## Y₃ScIn in No. 63
r2SCAN results
ρλ along the worst axis: 89.4 ×10⁻¹⁶ Ω m²

## NbMoB₃ in No. 63
r2SCAN results
ρλ along the worst axis: 19.8 ×10⁻¹⁶ Ω m²

## HfFe₂P₂ in No. 164
r2SCAN results
ρλ along the worst axis: 19.0 ×10⁻¹⁶ Ω m²

## ZrTiN in Pmmn
r2SCAN results
ρλ along the worst axis: 19.9 ×10⁻¹⁶ Ω m²

## CeRhSn in P-62m
r2SCAN results
ρλ along the worst axis: 47.5 ×10⁻¹⁶ Ω m²

## Sc₃RuAl₃Si₂ in No. 189
r2SCAN results
ρλ along the worst axis: 49.7 ×10⁻¹⁶ Ω m²

## V₂Al₅ in No. 127
r2SCAN results
ρλ along the worst axis: 67.9 ×10⁻¹⁶ Ω m²

## TiNbRh₂ in No. 123
r2SCAN results
ρλ along the worst axis: 28.4 ×10⁻¹⁶ Ω m²

## Gd₆FeBi₂ in No. 189
r²SCAN+rVV10 results
ρλ along the worst axis: 62.8 ×10⁻¹⁶ Ω m²
spin polarization of the current: 82 %

## Sr₂Ag₇Al₁₂ in No. 174
r2SCAN results
ρλ along the worst axis: 30.3 ×10⁻¹⁶ Ω m²

## La₂Pt₄AlGe₃ in No. 115
r2SCAN results
ρλ along the worst axis: 42.8 ×10⁻¹⁶ Ω m²

## Mg₃RhAl₃Si₂ in No. 189
r2SCAN results
ρλ along the worst axis: 12.7 ×10⁻¹⁶ Ω m²

## Rh₄ZnAl₃ in No. 139
r2SCAN results
ρλ along the worst axis: 20.9 ×10⁻¹⁶ Ω m²

## Zr₂RhGa₈ in No. 123
r2SCAN results
ρλ along the worst axis: 26.0 ×10⁻¹⁶ Ω m²

## YPdSn in No. 62
r2SCAN results
ρλ along the worst axis: 26.5 ×10⁻¹⁶ Ω m²

## Ta₂Ru₅ZnB₂ in No. 127
r2SCAN results
ρλ along the worst axis: 33.9 ×10⁻¹⁶ Ω m²